First-principles data

At the r²SCAN+rVV10 with HSE06 band edges level, Co on Ge's site in Ge3TeSe2 (P3m1) (site 1b at 1/3 2/3 0.32) shows a unpaired electrons (charge 0) of 3 and a unpaired electrons (charge -1) of 2.
At the r2SCAN level, VNi<sub>4</sub>Al<sub>3</sub> (P4/mmm) (remark: The state that began with all its spins parallel has lost its moments, and lies 3.5 meV per spin above this order in r2SCAN, which is far less than parallel spins do in the model. So its spins don't follow the model, and none of these values can be relied on) shows a Neel temperature of 79 K, a mean field temperature of 100 K, a Curie Weiss temperature of -97 K and a magnon bandwidth of 85 meV.
At the r²SCAN+rVV10 level, RbTlHfSe<sub>3</sub> (P2<sub>1</sub>/m) shows a field gradient Vzz (Rb) of -7.22 ×10²¹ V/m², a field gradient's asymmetry (Rb) of 0.07, a quadrupole coupling size (Rb) of 23.3 MHz, a highest NQR line (Rb) of 11.7 MHz, a field gradient Vzz (Tl) of -10.1 ×10²¹ V/m² and a field gradient's asymmetry (Tl) of 0.15.
At the r2SCAN level, Ti<sub>6</sub>PtBi<sub>2</sub> (P-62m) (remark: metallic, and in good metals electrons carry most of the heat) shows a bulk over shear modulus of 2.35, a longitudinal sound speed of 4.36 km/s, a transverse sound speed of 2.27 km/s, a mean sound speed of 2.54 km/s, a Debye temperature of 283 K and a minimum lattice thermal conductivity of 0.69 W/(m K).
At the optPBE-vdW level, Ru substituting for Fe (site 2 of 2) in 6H-BaFeO3 (P63/mmc) (1 in 6) (remark: doubtful: the cell isn't fully relaxed) shows a density of states within about 0.4 eV of the Fermi level of 0.355 states/eV per atom, a spin polarisation near the Fermi level of -26.76 %, a net spin moment of the cell of 19.28 μB and a largest spin moment on one atom of 3.550 μB.
According to r2SCAN, MgZnS2 (Pmn21) (at 300 K) has a frequency below which heat is carried (50%) of 53 cm-1 and a frequency below which heat is carried (90%) of 133 cm-1.
At the r2SCAN level, La<sub>2</sub>B<sub>8</sub>O<sub>15</sub>(110) surface (P2/c) shows a surface ionization energy of 6.98 eV.
According to Boltzmann equation in PET-OMat, on a structure that the potential relaxed and DFT didn't, GdBiTi<sub>2</sub>O<sub>7</sub> (P2<sub>1</sub>) (temperature: 300) has a mean width of the phonons, as a share of their frequency, at 300 K by the Boltzmann equation in a learned potential of 5.58 %, a share of the lattice thermal conductivity that is tunnelling between modes at 300 K by the Boltzmann equation in a learned potential of 70.95 %, a share of the heat-carrying phonons' scattering that is by four-phonon collisions at 300 K by the Boltzmann equation in a learned potential of 11.6 % and a free path beyond which half of the heat is carried at 300 K by the Boltzmann equation in a learned potential of 1.4 nm.
According to vdW-DF2, Nb<sub>2</sub>S<sub>9</sub> (C2/c) has a theoretical smallest direct gap of 1.364 eV.
According to r2SCAN, Zr3VFe8 (R3m) has a density of 7.42 g/cm³, an energy above competing phases of 45 meV/atom, a cohesive energy of 5.06 eV/atom and a states at Fermi level of 0.82 per eV per atom.
According to HSE06, As<sub>2</sub>Se<sub>3</sub>(001) surface (C2/m) (As termination above Se, from the bulk band edges) has a surface ionization energy of 5.04 eV.
According to r²SCAN+rVV10 with HSE06 band edges, Sn on As's site in RbGe3As3 (Pnma) (site 4c at 0.04 0.25 0.87, in the growth that favours it most) has a formation energy with Fermi level in mid gap of 0.67 eV.
At the r2SCAN level, Y(CN2)F (Cmcm) shows a rms displacement at 298 K (Y, a) of 0.061 Å, a rms displacement at 298 K (Y, b) of 0.083 Å, a rms displacement at 298 K (Y, c) of 0.073 Å, a rms displacement at 298 K (C, a) of 0.082 Å, a rms displacement at 298 K (C, b) of 0.072 Å and a rms displacement at 298 K (C, c) of 0.076 Å.
At the HSE06 level, Ge6SSeTe4 (#164) shows a theoretical smallest direct gap of 0.533 eV.
At the r2SCAN level, B2 NiZn shows a formation energy of -0.24 eV per atom.
According to r2SCAN, NaAlO2 (Pna21) has a static dielectric constant of 5.5.
According to r²SCAN with HSE06 band edges, As on the Ga site in Ga<sub>27</sub>As<sub>26</sub>N (P1) (1a position with (x, y, z) = (0.26, 0.52, 0.93)) (remark: further charges may be stable) has a unpaired electrons (charge +2) of 0.00, a unpaired electrons (charge +1) of 1 and a unpaired electrons (charge 0) of 0.00.
At the PBEsol level, Nb3MoRu2 (P4/mmm) shows an elastic constant C44 of 77.96 GPa, a Drude plasma energy (mean over directions) of 3.759 eV, a Drude plasma energy (in the basal plane) of 3.938 eV, a Drude plasma energy (along c) of 3.373 eV, a resistivity times mean free path, ρλ (mean over directions) of 12.94 10⁻¹⁶ Ω m² and a resistivity times mean free path, ρλ (in the basal plane) of 12.16 10⁻¹⁶ Ω m².
At the DD-RSH-CAM level, the H interstitial in YVO<sub>4</sub> (I4<sub>1</sub>/amd) shows an emission width at 300 K (hole capture at charge 0) of 0.84 eV.
At the r²SCAN+rVV10 level, Sr<sub>2</sub>GaTeSe<sub>5</sub> (Cmc2<sub>1</sub>) shows a formation energy of -1.20 eV per atom.
At the r²SCAN+rVV10 level, a-Y<sub>0.57</sub>Si<sub>0.29</sub>Al<sub>0.14</sub>O<sub>1.65</sub> (remark: a learned potential made the glass) shows a density of 4.205 g/cm³, a Young's modulus of 105.209 GPa, a mean coordination of the cations of 5.456, a mean bond length of 2.109 Å and a formation energy of -3.534 eV/atom.
According to r2SCAN, VCo7 (P-6m2) has a states at the Fermi level per eV per atom of its element (V 3d) of 0.57 and a states at the Fermi level per eV per atom of its element (Co 3d) of 0.73.
At the r2SCAN level, Ba<sub>2</sub>CuZn<sub>6</sub>Al (R-3m) shows a width of hyperbolic range of 0.00 eV and a mean interband ε2 from 800 to 2500 nm of 44.
At the r2SCAN level, Hf<sub>2</sub>TaRu<sub>5</sub>Si<sub>2</sub> (P4/mbm) shows a colour CIELAB (L*) of 78, a colour CIELAB (a*) of 0.00, a colour CIELAB (b*) of -1 and a colour CIELAB (C*) of 1.